Calculations on Nb4W5 [Im-3m] with r2SCAN, with faces that a learned potential relaxed and DFT didn't yield a formation energy of a 5 nm particle, from slabs that a learned potential relaxed and DFT didn't of 0.392 eV per atom.